Calculated properties

Crystal	Space group	Case	Functional	Remark	Result
rhombohedral BaTiO3	R3m	+1.5% uniaxial strain along [0001]	DFT (PBEsol)	-	elastic strain energy 1.884 meV atom⁻¹; axial stress under uniaxial loading (tensile positive) 3.405 GPa
TaOs	Pm-3m	-	r2SCAN meta-GGA	-	calculated density 19.35 g/cm^3; cohesive energy (E_coh) 8.29 eV per atom; DOS at E_F 1.11 per eV per atom
HB4O5F3	P21	-	r2SCAN meta-GGA	-	formation enthalpy -2.52 eV per atom
rhombohedral Zr2N2ICl	#160	-	r²SCAN+rVV10	or more	electron effective mass in the heaviest direction 50 m₀; hole effective mass in the heaviest direction 50 m₀